Simulation summary

We ran r2SCAN+rVV10 with HSE06 band edges on interstitial Zn in zinc-blende InAs (F-43m) (in the growth that favours it most) and found that its energy of defect formation with the Fermi level at the gap centre is 0.81 eV. When interstitial H in Li4InAsO6 (C2) (in the growth that favours it most) is calculated with r2SCAN with HSE06 band edges, the energy of defect formation with the Fermi level at the gap centre is 0.72 eV. When a Ba vacancy defect in Ba4SeS3 (Cmmm, No. 65) (Wyckoff position 4j (0, 0.25, 0.5), chemical potential limit giving the lowest defect formation energy) is calculated with r2SCAN+rVV10 with HSE06 band edges (remark: further charges may be stable), the energy of defect formation with the Fermi level at the gap centre is 1.51 eV. We ran r2SCAN with HSE06 band edges on Au on the Sc site in half-Heusler SnAuSc (F-43m, No. 216) (under the most favorable growth conditions for the defect) and found that its energy of defect formation with the Fermi level at the gap centre is 1.17 eV.